Crystal; Symmetry; Method; ΔE(VB1–VB2) [eV]
Ca2MgAl2Si3O12; P-1; DFT (r2SCAN); 0.01
RbPO3; P21/c; DFT (r2SCAN); 0.00
C2H6N6; P2_1/c; r2SCAN+rVV10; 0.00
ordered Sr0.5Ca0.5Po; R-3m; r2SCAN+rVV10; 0.00
sodium calcium mercury antimonide Na2CaHgSb2; Pmc2_1; r2SCAN+rVV10; 0.13
beta-ZnC2O4; -; DFT (r2SCAN); 0.00
C6H12Li2O12S2; P-1; r2SCAN+rVV10; 1.02
K2Ca3F8; C2/m; DFT (r2SCAN); 0.00
BiScTe3; R3m; r2SCAN+rVV10; 0.30
AuSbOS; P21; DFT (r2SCAN); 0.22
C7H15NO4; P21; r2SCAN+rVV10; 0.00
cadmium arsenide CdAs; Pbca; DFT (r2SCAN); 0.00
GaAlSb2; R3m; r2SCAN+rVV10; 0.00
C13H15N3S; Cc; r2SCAN+rVV10; 0.00
bismuth tin selenide Bi2Sn6Se9; Cmcm; r2SCAN+rVV10; 0.00
Tl6SeS2; P31m; r2SCAN+rVV10; 0.00